Computed values

LaO4Ta (Cmc2_1)
functional: DFT (PBEsol)
unit cell volume (Z = 4): 323.8 Å³

RbSe4TaTl2 (I-42m)
functional: r2SCAN+rVV10
cell volume: 508.3 Å³
number of formula units Z: 2

MnRhZn2 (P4/mmm)
functional: MACE-MPA-0 (machine-learned potential)
unit-cell volume (Z = 1): 56.13 Å³
volume per atom: 14.03 Å³

AlGeSc (I4/mmm)
functional: DFT (PBEsol)
unit cell volume: 210.6 Å³
number of atoms in the cell: 12

beta-NaFeO2-type GaLiSe2
functional: r2SCANh
conventional cell volume (16 atoms): 373.6 Å³
volume per atom: 23.35 Å³

GePd4Si3 (Pm)
functional: DFT (PBE)
unit cell volume: 123.5 Å³
number of formula units Z: 1
volume per atom: 15.43 Å³

Cd2Se3Zn (Cc)
functional: r2SCAN+rVV10
unit cell volume: 629.5 Å³
number of atoms in the cell: 24

ScAsS (P4/nmm)
functional: r2SCAN+rVV10
unit cell volume (6 atoms): 108.1 Å³

LiHgI3 (C2/m)
functional: DFT (PBEsol)
volume of the conventional unit cell (Z = 4): 688.2 Å³

PRh2 (Pnma)
functional: DFT (PBEsol)
cell volume: 155.7 Å³
number of atoms in the cell: 12

Ru2TaZr (Fm-3m)
functional: r2SCAN+rVV10
unit-cell volume: 260.6 Å³
number of atoms in the cell: 16
volume per atom: 16.29 Å³

Rb2LiBi (Cmcm)
functional: MS0
unit-cell volume: 663.1 Å³
number of formula units Z: 4
volume per atom: 41.44 Å³

AgSbTl2 (Amm2)
functional: SevenNet-l3i5 (machine-learned potential)
unit cell volume (Z = 2): 239.5 Å³
volume per atom: 29.94 Å³

O7Si2Ti2 (C2/m)
functional: r2SCANh
cell volume V (Z = 2): 241.3 Å³

BaSrCr4O8 (P-31m)
functional: DFT (PBEsol)
volume of the unit cell: 202.7 Å³
number of formula units Z: 1
volume per atom: 14.48 Å³

Br6K2Ta (Fm-3m)
functional: r2SCAN meta-GGA
unit cell volume: 1149 Å³
number of formula units Z: 4

Ag3In2 (P-3m1)
functional: r2SCAN meta-GGA
unit cell volume: 105.5 Å³
number of formula units Z: 1

CdCl2 (P-3m1)
functional: PET-MAD-S 1.6+D3(BJ) (machine-learned potential)
unit cell volume: 74.01 Å³
number of atoms in the cell: 3

AlMg5Ni6 (Immm)
functional: r2SCAN meta-GGA
unit cell volume (Z = 2): 320.6 Å³

LaO6SbSn (P312)
functional: r2SCAN meta-GGA
cell volume: 128.8 Å³
number of formula units Z: 1

P2O3 (Fd-3m)
functional: r2SCAN+D3(BJ)
unit cell volume: 1316 Å³
number of formula units Z: 16

Ni5Te8 (P-3m1)
functional: DFT (PBE)
volume of the unit cell (Z = 1): 284.7 Å³

Ca2CdPt2 (C2/m)
functional: HSE06 hybrid DFT
volume of the conventional unit cell (10 atoms): 225.7 Å³
volume per atom: 22.57 Å³

AlAsGa2P2 (P3m1)
functional: DFT (PBEsol)
unit cell volume: 126.2 Å³
number of atoms in the cell: 6
volume per atom: 21.04 Å³

Ta2Ag2Al2C (P-3m1)
functional: r2SCAN meta-GGA
conventional cell volume: 108.3 Å³
number of atoms in the cell: 7
volume per atom: 15.47 Å³

HfSe (P63/mmc)
functional: HSE06 hybrid DFT
volume of the conventional unit cell: 76.26 Å³
number of atoms in the cell: 4

NiPt4RuSi4 (Amm2)
functional: HSE12s
cell volume V (Z = 2): 279.6 Å³

Co3F14 (P-3)
functional: r2SCAN meta-GGA
unit cell volume (Z = 1): 233.2 Å³

EuIr2O12Sr7 (R32)
functional: r2SCAN meta-GGA
volume of the conventional unit cell (hexagonal axes): 966.9 Å³
number of formula units Z: 3

Sc4Re5Al3 (P-6m2)
functional: r2SCAN meta-GGA
unit cell volume (12 atoms): 209.2 Å³

face-centered cubic Ta
functional: rSCAN
volume of the unit cell (4 atoms): 74.55 Å³
volume per atom: 18.64 Å³

Zr3VFe8 (R3m)
functional: r2SCAN meta-GGA
unit-cell volume (hexagonal axes, Z = 3): 518.0 Å³
volume per atom: 14.39 Å³